Simulation summary

## BiGaF6 (space group R-3, rhombohedral), -0.5% biaxial strain in the (11-20) plane
DFT-PBEsol results
lowest optical phonon frequency at Γ (imaginary shown as negative): 103.5 cm^-1

## MnRu4AlB2 (space group P-6m2, hexagonal)
DFT-r2SCAN results
total magnetic moment per atom: 0.0 μB per atom

## Ra2Po3 (space group P-1, triclinic)
DFT-HSE06 results
calculated E_g^dir: 1.24 eV
bandgap calculated with spin–orbit coupling (SOC): 0.83 eV
calculated spin-orbit-corrected direct band-gap energy: 0.99 eV

## Ga2SnO4 (space group Ama2)
DFT-HSE06 results
calculated E_g^dir: 4.22 eV

## a-Si0.39Ta0.38Al0.17Y0.06O1.587N0.325
a learned potential results
density (d): 4.780 g cm⁻³
atomic number density ρ_0: 70.128 atoms/nm³
average coordination number of the cations: 4.663

## Hf5Pb (space group Cmmm, orthorhombic), on the lattice of Nb5Pb
HSEsol results
density of states N(E) averaged over approximately E_F ± 0.2 eV: 0.925 states/eV per atom

## ordered Mg0.5Hg0.5Te (space group P-4m2, tetragonal), +1% biaxial strain in the (001) plane
DFT-HSE06 results
lowest optical phonon frequency at Γ (imaginary shown as negative): 35.64 cm^-1

## ordered InAs0.875P0.125 (space group F-43m, cubic)
r²SCAN+rVV10 results
phonon band center: 154 cm^-1
first-moment Debye temperature: 296 K
largest phonon band gap: 67 cm^-1
ZPVE: 28.7 meV per atom
constant-volume specific heat (Cv, 298 K): 0.256 J/g·K

## As5P (space group Aem2, orthorhombic), atomically thin sheet, 2 layers
r²SCAN+D3(BJ) results
remark: doubtful
surface ionization energy: 4.4 eV

## LaNiAl (space group C2/m, monoclinic)
MACE-MPA-0 (machine-learned potential) results
bulk modulus: 57 GPa

## amorphous 22In2O3·41.5SnO2·36.6SiO2
r²SCAN+rVV10 results
remark: a learned potential made the glass
isochoric specific heat capacity from harmonic phonons at 100 K: 0.178 J/g·K
isochoric specific heat capacity from harmonic phonons at 150 K: 0.262 J/g·K
isochoric specific heat capacity from harmonic phonons at 200 K: 0.329 J/g·K
isochoric specific heat capacity from harmonic phonons at 250 K: 0.381 J/g·K
isochoric specific heat capacity from harmonic phonons at 300 K: 0.421 J/g·K
isochoric specific heat capacity from harmonic phonons at 400 K: 0.476 J/g·K

## Cu2MgSiSe2S2 (space group Pmn21, orthorhombic), temperature: 600, bands: hse06, carriers: electrons, doping: 19
perturbation theory (r²SCAN) results
ε_∞ (AMSET input): 6.5